{"formula": "ZnCdMg₁₄O₁₆", "sg": "P4/mmm", "xc": "r2SCAN", "average electron effective mass [m_e]": 0.36}
{"formula": "TaCa₂Na₃S₆", "sg": "C2/m", "xc": "r2SCAN", "average electron effective mass [m_e]": 1.10}
{"formula": "AuSbO₄", "sg": "Cc", "xc": "r2SCAN", "average electron effective mass [m_e]": 0.42}
{"formula": "C₁₂H₇BrN₂O₂S", "sg": "P1̄", "xc": "r²SCAN+rVV10", "average electron effective mass [m_e]": 7.10}